Ta$_5$RuPt$_4$ in P4/mmm, no. 123 by r2SCAN -> mean Bader charge on tantalum atoms 1.14 e, mean Bader charge on ruthenium atoms -1.02 e, mean Bader charge on platinum atoms -1.17 e
Ca$_2$Ge in Fm-3m, no. 225, B substituting for Ge by HSE06 -> (0/+1) level relative to the valence band maximum 0.45 eV, (0/+1) level's depth below the conduction band minimum 0.58 eV, (-1/0) level relative to the valence band maximum 0.87 eV, (-1/0) level's depth below the conduction band minimum 0.16 eV
PbCrPuO$_6$ in P-31c, no. 163 by r2SCAN+U -> NN Cr–O separation 1.98 angstrom, NN Pu–O separation 2.02 angstrom, NN Pb–O separation 2.52 angstrom
Pt$_3$Bi$_4$ in C2/m, no. 12 by r2SCAN+rVV10 -> platinum 5d occupation number per atom 9.1, occupied Pt 5d band centre relative to E$_F$ -3.49 eV, bismuth 6s occupation number per atom 1.9, occupied Bi 6s band centre relative to E$_F$ -11.13 eV, bismuth 6p occupation number per atom 3.1, occupied Bi 6p band centre relative to E$_F$ -3.48 eV
Mg$_6$ZrO$_8$ in Fm-3m, no. 225, Co substituting for Zr by r2SCAN with HSE06 band edges (remark: The perfect crystal gains by a distortion that a defect or a carrier set off in another calculation, so it is probably unstable at 0 K, and these numbers are for the undistorted form; Its formation energy is below zero at every Fermi level, so either the crystal takes up this defect in bulk, or a competing phase that would limit it isn't listed) -> (0/+1) level relative to the valence band maximum 0.99 eV, (0/+1) level's depth below the conduction band minimum 5.22 eV, (-1/0) level relative to the valence band maximum 2.51 eV, (-1/0) level's depth below the conduction band minimum 3.70 eV, (-2/-1) level relative to the valence band maximum 5.11 eV, (-2/-1) level's depth below the conduction band minimum 1.10 eV
Fe$_3$Pt(111) surface in Fm-3m, no. 225, top layer Fe, then Fe and Pt by r2SCAN -> electron work function 3.66 eV
TiPO4 in Pnma by r2SCAN+U -> magnetic moment per atom 0.17 μB per atom
Ba$_4$PtO$_6$(11-20) surface in R-3c, no. 167, top layer 2 Ba, then 2 O by r2SCAN -> surface energy γ 0.72 J m⁻²